tetragonal Ni₅RhPt₄ (No. 123) | r2SCAN meta-GGA | plasma frequency: 6.38 eV | rms Fermi velocity: 4.71 ×10⁵ m/s | resistivity times mean free path: 6.82 ×10⁻¹⁶ Ω m² | lowest plasma frequency: 5.29 eV | highest plasma frequency: 6.86 eV | resistivity times mean free path along best axis: 5.69 ×10⁻¹⁶ Ω m²
LaPdAu2 (Pmmn) | r2SCAN meta-GGA | plasma frequency: 4.23 eV | rms Fermi velocity: 6.45 ×10⁵ m/s | resistivity times mean free path: 19.1 ×10⁻¹⁶ Ω m² | lowest plasma frequency: 3.62 eV | highest plasma frequency: 4.75 eV | resistivity times mean free path along best axis: 17.2 ×10⁻¹⁶ Ω m²
orthorhombic CuMnRhSe₄ (No. 74) | r2SCAN meta-GGA | plasma frequency: 1.82 eV | rms Fermi velocity: 2.59 ×10⁵ m/s | resistivity times mean free path: 40.6 ×10⁻¹⁶ Ω m² | lowest plasma frequency: 1.61 eV | highest plasma frequency: 2.06 eV | resistivity times mean free path along best axis: 35.7 ×10⁻¹⁶ Ω m²
monoclinic V₃WMo₃ (No. 11) | r2SCAN meta-GGA | plasma frequency: 5.64 eV | rms Fermi velocity: 5.59 ×10⁵ m/s | resistivity times mean free path: 9.26 ×10⁻¹⁶ Ω m² | lowest plasma frequency: 5.32 eV | highest plasma frequency: 5.84 eV | resistivity times mean free path along best axis: 8.82 ×10⁻¹⁶ Ω m²
La2MgRh3Si4 (P-4m2) | r2SCAN meta-GGA | plasma frequency: 3.79 eV | rms Fermi velocity: 4.17 ×10⁵ m/s | resistivity times mean free path: 15.1 ×10⁻¹⁶ Ω m² | lowest plasma frequency: 2.20 eV | highest plasma frequency: 4.38 eV | resistivity times mean free path along best axis: 11.8 ×10⁻¹⁶ Ω m²
Mg8Ag2Au (C2/m) | r2SCAN meta-GGA | plasma frequency: 6.25 eV | rms Fermi velocity: 9.90 ×10⁵ m/s | resistivity times mean free path: 13.1 ×10⁻¹⁶ Ω m² | lowest plasma frequency: 5.46 eV | highest plasma frequency: 6.77 eV | resistivity times mean free path along best axis: 11.5 ×10⁻¹⁶ Ω m²
rhombohedral ordered Ba₀.₈Sr₀.₂ (No. 166) | r2SCAN meta-GGA | plasma frequency: 1.84 eV | rms Fermi velocity: 3.34 ×10⁵ m/s | resistivity times mean free path: 51.9 ×10⁻¹⁶ Ω m² | lowest plasma frequency: 1.78 eV | highest plasma frequency: 1.95 eV | resistivity times mean free path along best axis: 47.7 ×10⁻¹⁶ Ω m²
tetragonal Y₂Pt₄CuAl₃ (No. 115) | r2SCAN meta-GGA | plasma frequency: 4.14 eV | rms Fermi velocity: 5.29 ×10⁵ m/s | resistivity times mean free path: 16.0 ×10⁻¹⁶ Ω m² | lowest plasma frequency: 3.08 eV | highest plasma frequency: 4.58 eV | resistivity times mean free path along best axis: 12.6 ×10⁻¹⁶ Ω m²
hexagonal Sr₂IrGa₃ (No. 194) | r2SCAN meta-GGA | plasma frequency: 3.53 eV | rms Fermi velocity: 4.85 ×10⁵ m/s | resistivity times mean free path: 20.0 ×10⁻¹⁶ Ω m² | lowest plasma frequency: 2.93 eV | highest plasma frequency: 3.80 eV | resistivity times mean free path along best axis: 17.2 ×10⁻¹⁶ Ω m²
orthorhombic Zr₄GaN₂ (No. 63) | r2SCAN meta-GGA | plasma frequency: 3.24 eV | rms Fermi velocity: 4.38 ×10⁵ m/s | resistivity times mean free path: 21.6 ×10⁻¹⁶ Ω m² | lowest plasma frequency: 2.26 eV | highest plasma frequency: 4.59 eV | resistivity times mean free path along best axis: 11.3 ×10⁻¹⁶ Ω m²
monoclinic La₆CN₂ (No. 12) | r2SCAN+rVV10 | plasma frequency: 2.59 eV | rms Fermi velocity: 3.63 ×10⁵ m/s | resistivity times mean free path: 28.8 ×10⁻¹⁶ Ω m² | lowest plasma frequency: 1.91 eV | highest plasma frequency: 2.92 eV | resistivity times mean free path along best axis: 22.8 ×10⁻¹⁶ Ω m²
orthorhombic Y₅RuIr₂ (No. 55) | r2SCAN meta-GGA | plasma frequency: 2.33 eV | rms Fermi velocity: 2.92 ×10⁵ m/s | resistivity times mean free path: 28.7 ×10⁻¹⁶ Ω m² | lowest plasma frequency: 2.18 eV | highest plasma frequency: 2.51 eV | resistivity times mean free path along best axis: 24.8 ×10⁻¹⁶ Ω m²
tetragonal NiBi₄ (No. 125) | r2SCAN+rVV10 | plasma frequency: 4.98 eV | rms Fermi velocity: 7.43 ×10⁵ m/s | resistivity times mean free path: 16.2 ×10⁻¹⁶ Ω m² | lowest plasma frequency: 4.79 eV | highest plasma frequency: 5.07 eV | resistivity times mean free path along best axis: 15.8 ×10⁻¹⁶ Ω m²
tetragonal Y₂NiAg (No. 123) | r2SCAN meta-GGA | plasma frequency: 5.45 eV | rms Fermi velocity: 5.56 ×10⁵ m/s | resistivity times mean free path: 9.62 ×10⁻¹⁶ Ω m² | lowest plasma frequency: 5.43 eV | highest plasma frequency: 5.50 eV | resistivity times mean free path along best axis: 9.46 ×10⁻¹⁶ Ω m²
tetragonal Pd₂Cu₅Ag (No. 139) | r2SCAN meta-GGA | plasma frequency: 6.81 eV | rms Fermi velocity: 8.62 ×10⁵ m/s | resistivity times mean free path: 9.80 ×10⁻¹⁶ Ω m² | lowest plasma frequency: 6.66 eV | highest plasma frequency: 7.10 eV | resistivity times mean free path along best axis: 9.11 ×10⁻¹⁶ Ω m²
Ba2Pd4CuGa3 (P-4m2) | r2SCAN meta-GGA | plasma frequency: 4.24 eV | rms Fermi velocity: 5.34 ×10⁵ m/s | resistivity times mean free path: 15.7 ×10⁻¹⁶ Ω m² | lowest plasma frequency: 3.05 eV | highest plasma frequency: 4.72 eV | resistivity times mean free path along best axis: 12.8 ×10⁻¹⁶ Ω m²